formula & symmetry & method & result \\
\hline
monoclinic Na$_{3}$Sc$_{2}$InSe$_{6}$ & No. 12 & r²SCAN shifted to the HSE06 gap & refractive index at long wavelengths 2.54; electronic permittivity 6.46; refractive index at 589 nm 2.85; birefringence at long wavelengths 0.221; birefringence at 589 nm 0.421; onset of direct absorption at 1 per μm 2.39 eV \\
monoclinic KGd$_{2}$NbO$_{6}$ & No. 12 & r²SCAN shifted to the HSE06 gap & refractive index at long wavelengths 1.97; electronic permittivity 3.90; refractive index at 589 nm 2.01; birefringence at long wavelengths 0.017; birefringence at 589 nm 0.020; Abbe number 39 \\